| Compound | Symmetry | System | Theory | Remark | Result |
|---|---|---|---|---|---|
| triclinic Rb4PdAs2S8 | P-1 | - | r2SCAN+rVV10 | - | energy above the ground-state hull 0.0 meV per atom; cohesive energy per atom 3.42 eV atom⁻¹; calculated density 3.35 g/cm^3 |
| triclinic NpI2Cl5 | P-1 | - | r2SCAN+rVV10 | - | electron effective mass m* 0.74 m₀ |
| monoclinic C3H10I3NO3Pb | C2 | - | r2SCAN+rVV10 | - | elastic constant C11 22.6 GPa; elastic constant C12 13.9 GPa; elastic constant C13 7.8 GPa; elastic constant C22 38.0 GPa; elastic constant C23 7.9 GPa; elastic constant C33 22.0 GPa |
| wolframite-type NiMoO4 | - | for T = 600 K | r2SCAN+U | - | lattice thermal conductivity (κ_l) along [100] 3.8 W m-1 K-1; b-axis lattice thermal conductivity 3.0 W m-1 K-1; phonon thermal conductivity parallel to c 5.9 W m-1 K-1 |
| 1T-PdSe2 | P-3m1 | +1.5% shear strain between [0001] and [1-100] | HSE06 | - | D(E) averaged from about 0.2 eV below to about 0.2 eV above E_F 0.293 states/eV per atom; ⟨v_F⟩ 4.953 10⁵ m/s; strain-induced change in total energy 0.134 meV per atom; τ 0.216 GPa |
| (01-12)-oriented rhombohedral Pd3Se2 surface | R32 | outermost layer half a layer of Se, subsurface Pd | r²SCAN | - | Se surface-atom displacement along the outward normal, referenced to the slab center -0.07 Å |
| monoclinic Sr6Co3FeO12 | C2 | - | r2SCAN+U | - | magnetic moment on the iron atom 3.88 μ_B |
| (001)-oriented tapiolite FeTa2O6 surface | - | outermost layer half a layer of FeO2, subsurface Ta, from the bulk band edges | r2SCAN+U | - | surface ionisation energy 5.69 eV |
| triclinic Nb2VMo8 | P1 | - | r²SCAN | - | imaginary dielectric function ε_2 (interband only) at 0.5 eV 52; imaginary dielectric function ε_2 (interband only) at 0.75 eV 39; imaginary dielectric function ε_2 (interband only) at 1 eV 41; imaginary dielectric function ε_2 (interband only) at 1.25 eV 38; imaginary dielectric function ε_2 (interband only) at 1.5 eV 34; imaginary dielectric function ε_2 (interband only) at 2 eV 28 |
| tetragonal zircon BiVO4 | I41/amd | - | revPBE+D3 | - | C33 260 GPa; C44 34.8 GPa; C66 7.3 GPa |
| orthorhombic Y3Ga3Ge2 | Cmcm | - | r²SCAN | - | EFG tensor eigenvalue V_zz for Ge -7.53 ×10²¹ V/m²; EFG asymmetry (Ge) 0.62; modulus of the germanium nuclear quadrupole coupling e²Qq/h 35.7 MHz; highest zero-field quadrupole resonance frequency of the Ge nuclei 5.76 MHz |
| rhombohedral LaGaO3 | - | - | r²SCAN | - | hole effective mass m_h* in the (001) plane 2.2 m₀; c-axis hole effective mass 0.94 m₀ |
| monoclinic MgSbS2Cl | C2/m | - | r2SCAN+rVV10 | - | elastic constant C44 28.2 GPa; elastic constant C55 21.0 GPa; elastic constant C66 35.6 GPa; elastic constant C15 1.4 GPa; elastic constant C25 3.6 GPa; elastic constant C35 1.8 GPa |
| Zr2MnIr | P4/mmm | - | r²SCAN | - | cell volume per atom 18.1 Å³ per atom |
| MgSiO3 post-perovskite | - | under +2.25% shear between [010] and [100] | HSE06 | - | lowest ω_opt(Γ) (< 0 if imaginary) 199.2 1/cm |
| tetragonal Ga2SbP | I-42d | Sb-on-Ga antisite | r2SCAN with HSE06 band edges | further charges may be stable | (+2/+1) double donor level above the valence band 0.43 eV; (+2/+1) double donor level below the conduction band 1.17 eV; (+1/0) donor level above the valence band 0.78 eV; (+1/0) donor level below the conduction band 0.82 eV; (0/-2) transition level above the valence band 1.56 eV; (0/-2) transition level below the conduction band 0.04 eV |
| GaN covered by Mg0.5P0.5O1.07N0.46 | - | - | r²SCAN | a learned potential made the glass | mass density of the insulator 2.553 g/cm^3; high-frequency dielectric constant of the insulator 2.607 |
| tetragonal Ag2ZnO4 | I41/a | - | r2SCAN with spin–orbit coupling | - | SOC-induced valence-band spin splitting 0.00 meV; linear spin-splitting coefficient for holes 0.00 eV Å; spin-splitting energy ΔE (CB) 0.00 meV; spin-splitting parameter α of the conduction band 0.00 eV Å |
| (10-10)-oriented hexagonal LiLaNi surface | P-62m | NSP calculation | r²SCAN | - | E_surf 0.62 J m⁻² |
| amorphous SiO2/largely crystalline HfO2 with an oxide layer of 50% Mg and 50% Y | - | - | r²SCAN | a learned potential made the glass | threshold voltage shift -0.422 V; thickness gain 2.022 Å; formation energy E_f per cation (crystalline oxide reference) 0.022 eV |
| trigonal CsFe3(SeO3)2F6 | P-3m1 | - | r2SCAN+U | - | shear elastic modulus 27.7 GPa; elastic modulus 69.8 GPa; negative ratio of transverse to axial strain 0.26; calculated density 4.03 g/cm^3; bulk modulus B 34.9 GPa; universal elastic anisotropy index 2.8 |
| triclinic C2H5KN3O4PS | P-1 | - | r2SCAN+rVV10 | - | ratio of bulk modulus to shear modulus 2.21; P-wave velocity V_P 3.99 km s⁻¹; transverse sound velocity 2.12 km s⁻¹; v_m 2.37 km s⁻¹; Debye temperature 309 K; glass limit of κ_lat 0.88 W m-1 K-1 |
| tetragonal Sc4TiAl5 | P4/mmm | - | r²SCAN | - | density of states at the Fermi energy 0.36 per eV per atom |
| rhombohedral SrCuAu4In2 | R-3m | - | r²SCAN | - | real part ε_1 of the complex permittivity for 633 nm light -11; ε_2 at 633 nm 20 |